DFT results

compound & space group & method & result \\
\hline
monoclinic C12H4B2Br2Cl4 & C2/c & r2SCAN+rVV10 & electric field gradient (EFG) Vzz at boron nuclei 3.58 ×10²¹ V/m²; (Vxx − Vyy)/Vzz at the B site 0.86; B quadrupolar coupling magnitude 3.52 MHz; highest ν_NQR(B) 1.96 MHz; electric field gradient (EFG) Vzz at bromine nuclei 39.2 ×10²¹ V/m²; (Vxx − Vyy)/Vzz at the Br site 0.60 \\
orthorhombic Ir5MnNb2 & Amm2 & DFT (r2SCAN) & electric field gradient (EFG) Vzz at manganese nuclei -1.63 ×10²¹ V/m²; (Vxx − Vyy)/Vzz at the Mn site 0.02; Mn quadrupolar coupling magnitude 13.0 MHz; highest ν_NQR(Mn) 3.89 MHz \\